CsF2Li (space group C2/c, no. 15) by DFT-PBEsol -> polaron-equation E_ST for holes 1.29 eV, hole polaron level above the valence band maximum (polaron equations) 2.89 eV, RMS localisation radius of the STH 1.1 Å, maximum atomic displacement around the self-trapped hole 0.33 Å